First-principles data

Compound & Symmetry & System & Theory & Remark & Result \\
\hline
monoclinic MgRhF5 & C2/c, No. 15 & - & r²SCAN & - & hydrostatic pressure coefficient of the energy gap 20.9 meV/GPa; calculated volumetric deformation potential of the energy gap -0.34 eV; calculated derivative of the smallest direct gap with respect to ln V -0.34 eV; K 16.3 GPa \\
orthorhombic In2AsP & Pmn21, No. 31 & - & Boltzmann equation in r²SCAN & - & ratio of coherence conductivity κc to total lattice thermal conductivity κL at room temperature (BTE with the r2SCAN functional) 0.21 %; max-to-min anisotropy ratio of the phonon thermal conductivity at room temperature from r²SCAN BTE calculations 1.06; r2SCAN BTE phonon thermal conductivity κph in the direction of poorest heat conduction at room temperature 34.19 W/(m K); mean phonon Γ/ω (r2SCAN, 300 K) 0.8 %; average lattice thermal conductivity at room temperature from the Boltzmann transport equation with r2SCAN 35.30 W/(m K) \\
triclinic Fe(SeO4)F & P-1, No. 2 & temp. 600 K & r²SCAN+U & - & phononic part of the thermal conductivity for heat flow along the crystallographic a axis 1.9 W/(m K); lattice contribution to the b-axis thermal conductivity 1.8 W/(m K); lattice thermal conductivity along the c axis 2.0 W/(m K) \\
monoclinic Y2OS2 & P21/c, No. 14 & yttrium monovacancy, Wyckoff position 4e at (0.08, 0.14, 0.32) & r²SCAN with HSE06 band edges & further charges may be stable & E_ZPL (electron capture, initial charge -2) 2.49 eV; relaxation energy for electron capture in charge state -2 0.66 eV; average phonon energy for electron capture in charge state -2 30 meV; HR factor S, lower limit (e⁻ capture, charge state -2) 21.8; classical CC-diagram barrier to nonradiative electron trapping by a defect of charge -2 1.28 eV; emission maximum assuming radiative electron capture by a center of charge -2 1.83 eV \\
monoclinic Ga2Al3P5 & Cm, No. 8 & +0.75% uniaxial strain parallel to [100] & r²SCAN & - & atomic volume 20 A^3/atom \\
trigonal Cd6Hg2Se5Te3 & P3m1, No. 156 & - & PET-OMat-S+D3(BJ) (machine-learned potential) & - & E_f -0.4 eV atom⁻¹ \\
trigonal CaNi2F6 & P-31m, No. 162 & - & r²SCAN+U & - & average vibrational frequency of the calcium atoms 227 cm⁻¹; average vibrational frequency of the nickel atoms 238 cm⁻¹; average vibrational frequency of the fluorine atoms 296 cm⁻¹ \\
monoclinic Ti(PO4)F & C2/c, No. 15 & - & r²SCAN shifted to the HSE06 gap & - & zero-frequency electronic refractive index 1.88; ion-clamped dielectric constant 3.52; refractive index at 589 nm 1.93; optical anisotropy Δn in the long-wavelength limit 0.183; double refraction for 589 nm light 0.215; reciprocal dispersive power 21 \\
rhombohedral Ba2AmB6O12 & R-3, No. 148 & - & r²SCAN & - & atomic volume 13 A^3/atom \\
wurtzite MgTe & - & magnesium self-interstitial & r²SCAN+rVV10 with HSE06 band edges & - & ZPL energy for hole capture by the +1 charge state 2.08 eV; lattice relaxation energy for hole capture by the +1 charge state 0.43 eV; luminescence peak if a centre of charge +1 captures a hole radiatively 1.65 eV; emission FWHM at room temperature for hole capture in charge state +1 0.36 eV \\
tetragonal Pt5AgSi & P4/mmm, No. 123 & - & r²SCAN & - & mean Bader basin volume V_Bader of Pt 17.7 Å³; mean Bader basin volume V_Bader of Ag 13.8 Å³; mean Bader basin volume V_Bader of Si 7.0 Å³ \\
orthorhombic Rb2Hg3S4 & Ibam, No. 72 & fluorine at the sulfur position & HSE06 & - & (+1/-1) charge transition level above the VBM 1.67 eV; (+1/-1) charge transition level below the CBM 1.06 eV \\
monoclinic CsAgInBr6 & C2, No. 5 & - & r²SCAN+rVV10 & - & effective mass of electrons along the crystallographic b axis 9.4 m0; effective mass of electrons at an angle of 3° to the normal of the (100) plane 22 m0; electron effective mass at 3° from the c axis 35 m0 \\
Rb3CrF7 & P4/mbm & - & r²SCAN+U & - & energy separation to the next valence band of the same spin 0.00 eV \\
Ra2RuF8 & C2/m & - & r²SCAN & - & mean Bader basin volume V_Bader of Ra 28.7 Å³; mean Bader basin volume V_Bader of Ru 10.7 Å³; mean Bader basin volume V_Bader of F 16.6 Å³ \\
monoclinic CdP4 & P21/c, No. 14 & (100) surface & r²SCAN & on (100), C next to Cd, H to Cd and P & activation barrier Ea for CH4(ads) dissociation calculated with the r2SCAN functional 2.07 eV; dissociative adsorption barrier of gas-phase CH4 (r2SCAN) 1.952 eV; r2SCAN TS energy for CH4 dissociation relative to the gas-phase molecule and clean surface 1.95 eV \\
triclinic C26H22N4O4 & P-1, No. 2 & - & r²SCAN+rVV10 & - & per-atom electron population of the occupied C(2p) states 2.7; occupied C 2p band center relative to the valence band maximum -4.78 eV; per-atom electron population of the occupied H(1s) states 0.7; occupied H 1s band center relative to the valence band maximum -5.84 eV; per-atom electron population of the occupied O(2p) states 4.7; occupied O 2p band center relative to the valence band maximum -3.65 eV \\
Hf2BO & R-3m & - & r²SCAN & - & mean surface energy of the equilibrium morphology 1.62 J/m²; percentage area of the main crystallographic form in the equilibrium habit 51 %; flatness of the minimum-surface-energy crystal shape 1.46; elongation of the equilibrium crystal habit 1; sphericity of the equilibrium crystal shape 0.87; 5 nm particle formation energy -1.537 eV atom⁻¹ \\
wurtzite ZnTe & - & zinc-on-tellurium antisite & HSE06 & - & (+2/+1) charge transition level above the VBM 0.84 eV; (+2/+1) charge transition level below the CBM 1.50 eV; (+1/0) charge transition level above the VBM 0.89 eV; (+1/0) charge transition level below the CBM 1.45 eV; (0/-1) charge transition level above the VBM 1.39 eV; (0/-1) charge transition level below the CBM 0.95 eV \\
rhombohedral Ta3Mo(PO4)6 & R3, No. 146 & - & r²SCAN+U & - & ab-plane effective electron mass 6.3 m0; electron effective mass along c 6.4 m0 \\
tetragonal CsPb2F5 & I4/mmm, No. 139 & +0.8% uniaxial strain parallel to [100] & PBEsol & - & softest optical mode frequency at q = 0 (negative if unstable) 45.55 cm⁻¹; orientationally averaged electronic relative permittivity εr,∞ 3.335; long-wavelength index of refraction (isotropic average) 1.826 \\
tetragonal Ca4Ag3Bi8 & P-4m2, No. 115 & - & r²SCAN+rVV10 & - & mean net atomic charge of Ca from Bader analysis 1.37 e; mean net atomic charge of Ag from Bader analysis -0.42 e; mean net atomic charge of Bi from Bader analysis -0.53 e \\
chinleite-(Nd) (NaNd(SO4)2·H2O) & - & - & r²SCAN & 4f levels left out & energy above hull (E_hull) 0.0 meV per atom; mass per unit volume 3.46 g/cm³ \\
tetragonal Sc2MnInC & P4/mmm, No. 123 & - & r²SCAN + spin-orbit coupling & - & magnetocrystalline anisotropy coefficient -0.39 MJ/m³; magnetic anisotropy ΔE -0.20 meV per magnetic atom \\
tetragonal SrZn4Si3 & P4/mmm, No. 123 & - & r²SCAN & - & absolute value of eQV_zz/h at the zinc nucleus 4.75 MHz; highest Zn NQR frequency 1.32 MHz \\
LiSn2BrCl4 & C2/m & Br vacancy & r²SCAN+rVV10 with HSE06 band edges & By its imaginary polar vibration the perfect crystal would distort at 0 K, and these numbers are for the undistorted form & ZPL energy for hole capture by the -1 charge state 2.07 eV; lattice relaxation energy for hole capture by the -1 charge state 0.74 eV; average phonon energy for hole capture in charge state -1 17 meV; Huang–Rhys factor (lower bound) for hole capture in the -1 charge state 43.0; classical barrier for nonradiative hole capture in charge state -1 0.60 eV; luminescence peak if a centre of charge -1 captures a hole radiatively 1.33 eV \\
orthorhombic Ca3LaP2N & Immm, No. 71 & - & r²SCAN & - & second-order elastic constant C44 39.2 GPa; second-order elastic constant C55 31.8 GPa; second-order elastic constant C66 35.2 GPa \\
trigonal K2TiN2 & P-3m1, No. 164 & - & PBEsol & - & density of states within about 0.2 eV of the Fermi energy 0.443 states/eV per atom; elastic modulus C11 144.4 GPa; elastic modulus C12 41.68 GPa; elastic modulus C13 3.06 GPa; elastic modulus C33 34.07 GPa; elastic modulus C44 -0.08 GPa \\
RbBS2 & R-3c & holes & r²SCAN + spin-orbit coupling & - & Seebeck coefficient α for a doping density of 1e+18/cm³ at room temperature 567 uV/K; Seebeck coefficient α for a doping density of 1e+19/cm³ at room temperature 370 uV/K; Seebeck coefficient α for a doping density of 1e+20/cm³ at room temperature 183 uV/K; Seebeck coefficient α for a doping density of 1e+21/cm³ at room temperature 41 uV/K \\
tetragonal Au4Cu3 & I4/mmm, No. 139 & (100) surface, slab thickness = 5.8 Å & r²SCAN & - & work function 4.7 eV \\
triclinic C6H8Na2O11S2 & P-1, No. 2 & - & r²SCAN+rVV10 & - & calculated min. direct gap 3.64 eV \\
triclinic Ba2Zn7F18 & P-1, No. 2 & temp. 300 K & r²SCAN & - & κ_lat 1.8 W/(m K); isotopically pure lattice thermal conductivity 1.8 W/(m K); lattice contribution to the thermal conductivity with 100 nm grains 1.6 W/(m K); lattice component of thermal diffusivity 0.64 mm²/s; volumetric heat capacity at constant volume 2.88 MJ/(m³ K); anharmonic linewidth/frequency (heat-capacity-weighted, %) 4.7 \\